Calculated properties

| Crystal | Symmetry | Functional | Colour parameter L* | Colour parameter a* | b* coordinate in CIELAB colour space | Metric chroma C*ab |
|---|---|---|---|---|---|---|
| CaYCu | I4mm | r2SCAN | 81 | -3 | 11 | 12 |
| Ca-Pd-In-Ga compound CaPd₄In₂Ga | R3̄m, no. 166 | r2SCAN | 77 | 11 | 10 | 15 |
| copper gold silicide Cu₂Au₅Si | Cmcm, no. 63 | r2SCAN | 85 | 2 | 9 | 9 |
| LaSbO | I4/mmm, no. 139 | r2SCAN | 75 | 12 | 9 | 15 |
| ordered Mg₀.₇Zn₀.₃ | C2/m, no. 12 | r2SCAN | 94 | 0.00 | 0.00 | 0.00 |
| Y₄GaCBi | Cmcm, no. 63 | r2SCAN | 70 | 5 | 1 | 5 |
| Pd-Ag-Bi compound Pd₅Ag₂Bi₂ | C2/m, no. 12 | r2SCAN | 81 | 0.00 | 3 | 3 |
| Sr-Sn-Bi compound SrSnBi₂ | P4/mmm, no. 123 | r2SCAN+rVV10 | 90 | -1 | 4 | 4 |
| Ta-Mn-In compound Ta₆MnIn | Pm3̄, no. 200 | r2SCAN | 83 | 1 | 6 | 6 |
| silver tin selenide AgSn₂Se₄ | I4̄, no. 82 | r2SCAN+rVV10 | 65 | -11 | 0.00 | 11 |
| palladium ruthenium telluride Pd₂RuTe₂ | Ibam, no. 72 | r2SCAN | 79 | 0.00 | 2 | 2 |
| Ca-La-Mg-Sn compound CaLaMgSn | F4̄3m, no. 216 | r2SCAN | 79 | -4 | -8 | 9 |
| YRhIn4 | Cmcm | r2SCAN | 81 | 0.00 | 2 | 2 |
| Hf₂ZrIrAg₂Al₃ | Amm2, no. 38 | r2SCAN | 73 | 4 | -2 | 5 |
| SrPdPtAl2 | P4/nmm | r2SCAN | 84 | 0.00 | 3 | 3 |
| Hf-Ir-Bi compound Hf₄IrBi₂ | I4/mcm, no. 140 | r2SCAN | 75 | -1 | 5 | 5 |
| V-Ni-Zn compound VNi₆Zn₅ | Cmmm, no. 65 | r2SCAN | 83 | -2 | 4 | 5 |
| Cu3Au-type Pd₃Sn | - | r2SCAN | 86 | 0.00 | 4 | 4 |
| Zr-In compound Zr₄In | Imma, no. 74 | r2SCAN | 79 | 2 | 2 | 3 |
| Cu-Ag-Au compound CuAg₅Au₂ | Pbam, no. 55 | r2SCAN | 92 | 1 | 20 | 20 |
| Ba2Au4Ga3Al | P-4m2 | r2SCAN | 85 | -2 | 5 | 5 |
| V-Mo compound VMo₄ | R3̄m, no. 166 | r2SCAN | 82 | -1 | 1 | 1 |
| gold silver germanide Au₂AgGe | Fm3̄m, no. 225 | r2SCAN | 84 | -3 | -4 | 5 |
| V-Cr-Co compound VCrCo₂ | P4/mmm, no. 123 | r2SCAN | 81 | -1 | -1 | 1 |
| yttrium indium telluride YInTe₂ | R3̄m, no. 166 | r2SCAN+rVV10 | 69 | 1 | -9 | 9 |
| Co5Ni4 | I4/mmm | r2SCAN | 83 | 1 | 0.00 | 1 |
| yttrium zinc nitride Y₃ZnN | Pm3̄m, no. 221 | r2SCAN | 77 | -4 | 3 | 5 |
| Ca-Mg-Pt compound Ca₈MgPt₂ | C2/m, no. 12 | r2SCAN | 85 | -3 | 11 | 11 |
| zirconium aluminum tin carbide Zr₄AlSnC₂ | P6̄m2, no. 187 | r2SCAN | 73 | 1 | -1 | 1 |
| calcium gallium silicide Ca₂GaSi | Amm2, no. 38 | r2SCAN | 74 | 3 | 6 | 7 |
| gadolinium aluminum silicide GdAl₂Si₂ | P3̄m1, no. 164 | r2SCAN | 74 | 1 | -2 | 3 |
| Mg-Fe-Rh compound Mg₄FeRh₅ | P4/mmm, no. 123 | r2SCAN | 79 | 1 | 0.00 | 1 |